Simulation summary

crystal  symmetry  method  remark  maximum spin polarization of the current over all directions [%]  maximum altermagnetic splitting ΔE_max [eV]  average AM spin splitting [eV]
Sr3Co2Ni4P6  Immm  DFT (r2SCAN)  not an altermagnet  0.00  0.00  0.000